Simulation summary

Au5AgSc6 (Cmmm, orthorhombic) | r²SCAN | E_f -0.77 eV/atom